Calculated properties

[BLYP] rhodochrosite (MnCO3) in R-3c: unit cell volume (hexagonal axes, Z = 6) = 327.0 Å³
[r2SCAN meta-GGA] Na2TeO3 in P-3: unit cell volume (12 atoms) = 179.9 Å³, volume per atom = 14.99 Å³
[DFT (PBEsol)] TiHf3C3N in Amm2: unit cell volume = 184.2 Å³, number of formula units Z = 2, volume per atom = 11.51 Å³
[MACE-MPA-0+D3(BJ) (machine-learned potential)] AlY2La3O9 in P3m1: unit cell volume (Z = 1) = 211.6 Å³, volume per atom = 14.11 Å³
[PET-OMAD-S (machine-learned potential)] LiKSe in P4/nmm: unit cell volume (Z = 2) = 142.6 Å³
[MACE-MPA-0 (machine-learned potential)] AlBiO3 in R3m: unit cell volume (hexagonal axes) = 176.1 Å³, number of formula units Z = 3
[r²SCAN+rVV10] Cs4AuCl in P2/m: unit cell volume = 386.2 Å³, number of atoms in the cell = 6, volume per atom = 64.36 Å³
[DFT (PBEsol)] RbKZnO2 in I4mm: unit cell volume (Z = 2) = 212.7 Å³
[DFT-LDA] Sb3AlN3P in P3m1 (remark: doubtful: it relaxed to a cell whose proportions differ from the given one's by over 8%): unit cell volume (Z = 1) = 141.6 Å³, volume per atom = 17.70 Å³
[DFT (PBEsol)] BiSc2As in R-3m: unit cell volume (hexagonal axes) = 274.0 Å³, number of formula units Z = 3
[MACE-MPA-0+D3(BJ) (machine-learned potential)] AlLaSe3 in R-3c: unit cell volume (hexagonal axes) = 695.6 Å³, number of atoms in the cell = 30
[MACE-MPA-0 (machine-learned potential)] AlGa2InP4 in P-4m2: unit cell volume = 177.8 Å³, number of formula units Z = 1
[r2SCAN meta-GGA] Ir3FeY2P4 in P-4m2: unit cell volume = 159.7 Å³, number of atoms in the cell = 10
[SevenNet-l3i5 (machine-learned potential)] NbZn2Si in P4/mmm (remark: doubtful: it relaxed to a cell whose proportions differ from the given one's by over 8%): unit cell volume = 60.98 Å³, number of formula units Z = 1
[r2SCAN meta-GGA] YGd15O20Se4 in P3m1: unit cell volume (Z = 1) = 638.8 Å³, volume per atom = 15.97 Å³
[r2SCAN meta-GGA] InCo6N3 in P4mm: unit cell volume (30 atoms) = 483.9 Å³
[r²SCAN+rVV10] C2H6CsNO4S2 in P21/c: unit cell volume = 805.1 Å³, number of atoms in the cell = 64
[DFT (PBEsol)] Sn4S5Te3 in Cm: unit cell volume = 633.4 Å³, number of atoms in the cell = 24
[DFT (PBEsol)] BaSrIr4Ge4 in Cmmm: unit cell volume = 387.7 Å³, number of formula units Z = 2, volume per atom = 19.39 Å³
[DFT (PBEsol)] Zn2BeMnS4 in I-42m: unit cell volume = 290.9 Å³, number of atoms in the cell = 16, volume per atom = 18.18 Å³
[rVV10] AgCaTeCl in R-3m: unit cell volume (hexagonal axes, Z = 6) = 649.1 Å³
[r2SCAN meta-GGA] Al2BaF8 in I4/mmm: unit cell volume = 319.0 Å³, number of formula units Z = 2, volume per atom = 14.50 Å³
[r²SCAN+U] LuV(BO3)2 in R-3: unit cell volume (hexagonal axes) = 303.0 Å³, number of formula units Z = 3
[DFT-LDA] rock-salt VH: unit cell volume = 58.04 Å³, number of atoms in the cell = 8, volume per atom = 7.255 Å³
[r2SCAN meta-GGA] NbCs2F6 in C2/m: unit cell volume (Z = 2) = 346.3 Å³
[PET-MAD-S 1.6 (machine-learned potential)] Cs2N2F in C2/m: unit cell volume (Z = 2) = 256.4 Å³
[DFT (PBEsol)] ZrHf2S6 in Cm: unit cell volume (18 atoms) = 392.9 Å³
[PET-MAD-S 1.6 (machine-learned potential)] SnCuPdHf in F-43m: unit cell volume = 270.8 Å³, number of formula units Z = 4
[DFT (PBEsol)] WNbCN in Amm2: unit cell volume (16 atoms) = 168.0 Å³, volume per atom = 10.50 Å³
[HSEsol] A15 GaV3 in Pm-3n: unit cell volume (Z = 2) = 112.3 Å³
[MACE-MPA-0 (machine-learned potential)] GeSi3O8 in P3: unit cell volume = 201.0 Å³, number of formula units Z = 1
[r2SCAN meta-GGA] Al2Ga8AsPSb8 in Cm: unit cell volume = 1101 Å³, number of atoms in the cell = 40, volume per atom = 27.51 Å³